First-principles data

1. AgHg2BS4 [No. 31]: r²SCAN electron DOS effective mass 0.15 m_0, electron effective density of states (Nc) at 300 K 1.4e+18 per cm³, energy difference between the first and second conduction bands 0.76 eV, hole effective mass 1.2 m_0, mh* (DOS) 1.9 m_0, 300 K effective density of valence-band states NV 6.4e+19 per cm³